First-principles data

At the r²SCAN+rVV10 level, HgXe3 (space group P63/mmc) shows a cell volume (Z = 2) of 415.4 Å³.